{"compound": "Co2Ga3", "space_group": "P-3m1", "method": "PBEsol+DMFT", "electronic specific heat coefficient [mJ/(mol K²)]": 16.180}
{"compound": "ScGaCo2", "space_group": "I4/mmm", "method": "PBEsol+DMFT", "electronic specific heat coefficient [mJ/(mol K²)]": 1.840}